Computed values

formula, symmetry, functional, result
RbLiSnAs₂, C2/m, r2SCAN+rVV10, DOS effective mass m_d* of the conduction band 0.16 m₀; conduction band effective density of states N_c at 300 K 1.5e+18 cm^-3; energy separation to the next conduction band 0.95 eV; effective hole mass 0.91 m₀; hole DOS effective mass 2.7 m₀; effective density of states in the valence band at 300 K 1.1e+20 cm^-3
CsUNb₂O₈, P3̄m1, r2SCAN+U, DOS effective mass m_d* of the conduction band 3.0 m₀; conduction band effective density of states N_c at 300 K 1.3e+20 cm^-3; energy distance to the next-lowest conduction band with the same spin orientation 0.00 eV; separation between the spin-up and spin-down conduction band minima 0.30 eV; hole DOS effective mass 24 m₀; effective density of states in the valence band at 300 K 3e+21 cm^-3
LiAcPH, P4/nmm, r²SCAN, DOS effective mass m_d* of the conduction band 0.61 m₀; conduction band effective density of states N_c at 300 K 1.2e+19 cm^-3; energy separation to the next conduction band 1.26 eV; effective hole mass 0.97 m₀; hole DOS effective mass 2.2 m₀; effective density of states in the valence band at 300 K 8e+19 cm^-3
C26H31NO4, P1, r2SCAN+rVV10, DOS effective mass m_d* of the conduction band 7.4 m₀; conduction band effective density of states N_c at 300 K 5e+20 cm^-3; energy separation to the next conduction band 0.03 eV; hole DOS effective mass 18 m₀; effective density of states in the valence band at 300 K 1.9e+21 cm^-3; energy separation between the two highest valence bands 0.20 eV